Q: What does r²SCAN give for IrRh₆Cr (P4/mmm)?
A: The Cr-3d N(E_F) per eV per Cr atom is 0.92, the Rh-4d N(E_F) per eV per Rh atom is 0.87 and the Ir-5d N(E_F) per eV per Ir atom is 1.09.

Q: What does r²SCAN give for Ga₃Au₇Ag (C2/m)?
A: The Ag-4d N(E_F) per eV per Ag atom is 0.052, the Au-5d N(E_F) per eV per Au atom is 0.089, the Ga-4s N(E_F) per eV per Ga atom is 0.12 and the Ga-4p N(E_F) per eV per Ga atom is 0.38.